DFT results

Compound  Symmetry  Method  Remark  Result
Ni2Pd2Pt4Fe2CoMn  No. 6  r2SCAN meta-GGA  another spin order may be lower  net magnetic moment 15.87 μB per formula unit
L12 Pb3Pu  -  r2SCAN meta-GGA  -  net moment 0.00 μB/formula unit
wadeite-type TiRb2Si3O9  -  r2SCAN meta-GGA  -  net moment 0.00 μB/formula unit
PbBaI4  No. 166  vdW-DF-cx  -  total spin moment per formula unit 0.00 μB
Mn3Si  No. 139  r2SCAN+rVV10  -  magnetic moment 1.1 μB/formula unit
O4Al4F16  No. 6  r2SCAN+rVV10  the magnetic order is undecided  magnetic moment 0.50 μB per formula unit
Ni6Pr12Sb  No. 204  r2SCAN meta-GGA  4f moments left out  magnetic moment 0.00 μB per formula unit
NbNI  No. 59  r2SCAN+rVV10  -  total spin moment 0.00 μB/formula unit
NbZr2VO8  No. 82  LAK  another spin order may be lower  magnetic moment 2.00 μB/formula unit
PrAuGe  P63mc  r2SCAN meta-GGA  4f moments left out  total magnetic moment 0.00 μB per formula unit
Heusler SnPd2Sc  -  DFT (PBEsol)  -  total spin moment 0.00 μB per formula unit
Heusler Ru2VSi  -  r2SCAN+SOC  not the ground state  magnetic moment per formula unit 1.00 μB